With r2SCAN+rVV10 with HSE06 band edges, we obtain for F_Te in chalcopyrite silver indium telluride (under the most favorable growth conditions for the defect) a charge-state +1 formation energy (EF at the VB maximum) of 1.04 eV, a charge-state 0 formation energy (EF at the VB maximum) of 1.97 eV and a charge-state -1 formation energy (EF at the VB maximum) of 2.40 eV.